pyrite-type nickel diselenide; r²SCAN+rVV10; volume of the unit cell (Z = 4) 215.2 Å³
thallous sulfide in P-3m1, trigonal; HSE06+D3; volume of the unit cell (Z = 1) 86.85 Å³
Nb2VScO8 in C222, orthorhombic; PET-OMat-S (machine-learned potential); volume of the unit cell 318.5 Å³; number of atoms in the cell 24
Na2CsBO3 in Pmmn, orthorhombic; SevenNet-l3i5+D3(BJ) (machine-learned potential); volume of the unit cell 201.8 Å³; number of formula units Z 2; volume per atom 14.41 Å³
Ga2Mn in P4/mmm, tetragonal; r2SCAN; volume of the unit cell 48.09 Å³; number of atoms in the cell 3
PtTi2S3Se3 in P3m1, trigonal; r²SCAN+D3(BJ); volume of the unit cell (9 atoms) 185.7 Å³
Ag2SeS in Cm, monoclinic; HSE06 (remark: doubtful: it relaxed to a cell whose proportions differ from the given one's by over 8%); volume of the unit cell 175.7 Å³; number of atoms in the cell 8
PdNi2Si in Cmcm, orthorhombic; r2SCAN; volume of the unit cell 193.0 Å³; number of formula units Z 4
germanium monotelluride in P3m1, trigonal; rVV10; volume of the unit cell (2 atoms) 64.29 Å³; volume per atom 32.14 Å³
BiK3F6 in P2_1/c, monoclinic; r2SCAN; volume of the unit cell 384.8 Å³; number of formula units Z 2
NbTa4C5 in I4/mmm, tetragonal; PBE; volume of the unit cell 224.7 Å³; number of formula units Z 2
RbCrF6 in R-3; HSE06; volume of the unit cell (hexagonal axes) 394.4 Å³; number of formula units Z 3
Ta2NbWRu4 in P4mm; r2SCAN; volume of the unit cell 125.2 Å³; number of formula units Z 1
Ga5As4Sb in R3m, rhombohedral; r2SCAN; volume of the unit cell (hexagonal axes) 718.2 Å³; number of formula units Z 3
InKSe in Cmcm, orthorhombic; r²SCAN+rVV10; volume of the unit cell 370.1 Å³; number of formula units Z 4
AuNbZrLi in Pmm2, orthorhombic; r2SCAN; volume of the unit cell 142.2 Å³; number of atoms in the cell 8